Calculations on HgCd2Te3 [Cmc21] with r2SCAN + SOC (remark: The undoped crystal's own electrons and holes change the coefficient by 10 μV/K or more up to 10¹⁸ per cm³ at 600 K and up to 10¹⁹ at 900 K, and the second set's often at heavier doping and lower temperature too. Those values, of which some even have their sign reversed, hang on the gap, and on giving electrons and holes the same relaxation time. r2SCAN usually makes a gap too narrow. HSE06 gives these bands a gap of 0.76 eV) yield a n_i at 300 K of 3.4e+14 per cm³, a n_i at 600 K of 8.9e+16 per cm³ and a n_i at 900 K of 7.7e+17 per cm³.

Calculations on Ag3LaS3 [R-3, rhombohedral] with r2SCAN + SOC yield a n_i at 900 K of 4e+15 per cm³.